formula	symmetry	theory	remark	result
Cu₂HfSc	P4/mmm	r2SCAN	metallic, and in good metals electrons carry most of the heat	ratio of bulk modulus to shear modulus 2.45; longitudinal wave velocity 4.45 km/s; vt 2.29 km/s; average elastic wave velocity vm 2.56 km/s; characteristic Debye temperature Θ 297 K; minimum lattice thermal conductivity 0.76 W/(m K)
V2NbGa2	P4/mbm	PET-MAD-S 1.6 (machine-learned potential)	-	formation energy -0.3 eV per atom
ordered Sc₃Au₂Al₀.₅In₀.₅	I4/mmm	PBEsol	-	B0 100 GPa
Bi₂AuSr₂	C2/m	r2SCAN+rVV10	-	C46 0.4 GPa